Crystal & Symmetry & Theory & Unit cell volume [Å³] & Number of atoms in the cell \\
\hline
triclinic Li$_{4}$H$_{16}$As$_{3}$PC$_{4}$O$_{12}$ & P1, triclinic & PET-OMat-S+D3(BJ) (machine-learned potential) & 411.3 & 40 \\
orthorhombic Ni$_{2}$B & Fddd, orthorhombic & r²SCAN & 409.9 & 48 \\